Computed values

r2SCAN gives NiMnTi2N4 in P2/c (remark: the magnetic order is undecided) a total magnetic moment per formula unit of 1.00 Bohr magnetons.

PBEsol gives Cs2LiMnCl6 in Fm-3m (remark: another spin order may be lower) a total magnetic moment per formula unit of 4.0 Bohr magnetons.

r2SCAN predicts that CaYbS2 in R-3m has a total magnetic moment per formula unit of 0.00 Bohr magnetons.

r2SCAN-L gives NiFeSb2O8 in Cmmm (remark: another spin order may be lower) a total magnetic moment per formula unit of 3.99 Bohr magnetons.

r2SCAN+rVV10 predicts that Cu2MgSiSe3S in Pmn21 has a total magnetic moment per formula unit of 0.00 Bohr magnetons.

r2SCAN+rVV10 predicts that stannite Cu2CdSiTe4 in I-42m has a total magnetic moment per formula unit of 0.00 Bohr magnetons.

r2SCAN predicts that Hf5ZrN6 in C2/m has a total magnetic moment per formula unit of 0.00 Bohr magnetons.

r2SCAN predicts that AuAl in Pnma has a total magnetic moment per formula unit of 0.00 Bohr magnetons.

r2SCAN predicts that La3Pd4Zn7 in Immm has a total magnetic moment per formula unit of 0.00 Bohr magnetons.

r2SCAN predicts that Si2AsH4 in Fddd has a total magnetic moment per formula unit of 0.00 Bohr magnetons.

PBEsol predicts that Co2FeZn in P4/mmm (remark: other calculations of this phase find no net moment) has a total magnetic moment per formula unit of 5.00 Bohr magnetons.

r2SCAN+rVV10 predicts that Li3Pu2Br8 in P-1 has a total magnetic moment per formula unit of 11.00 Bohr magnetons.

HSEsol predicts that Cs8Ta8Si8PoS39 in P1 has a total magnetic moment per formula unit of 0.00 Bohr magnetons.

r2SCAN predicts that Na3AlO3 in C2/m has a total magnetic moment per formula unit of 0.00 Bohr magnetons.

r2SCAN predicts that UGa3 in Pm-3m has a total magnetic moment per formula unit of 0.00 Bohr magnetons.

PBE predicts that RuNi in Cmmm has a total magnetic moment per formula unit of 0.12 Bohr magnetons.

r2SCAN predicts that V4Zn2O in P4/mmm has a total magnetic moment per formula unit of 0.00 Bohr magnetons.

r2SCAN gives Ru4Ga4Ge4Si in Cmce a total magnetic moment per formula unit of 0.00 Bohr magnetons.

LDA predicts that FeNi3S4 in P-43m has a total magnetic moment per formula unit of 0.00 Bohr magnetons.

r2SCAN gives YSc2Pt in Cmcm a total magnetic moment per formula unit of 0.00 Bohr magnetons.

r2SCAN+U predicts that Rb3NiF6 in I4/m (remark: the magnetic order is undecided) has a total magnetic moment per formula unit of 1.0 Bohr magnetons.

r2SCAN predicts that zirconium dialuminide in Cmmm has a total magnetic moment per formula unit of 0.00 Bohr magnetons.

HSE06 predicts that MnAgIn2Se4 in I-42m (remark: another spin order may be lower) has a total magnetic moment per formula unit of 4.43 Bohr magnetons.

PBEsol gives K3Nb5O10 in C2 a total magnetic moment per formula unit of 0.00 Bohr magnetons.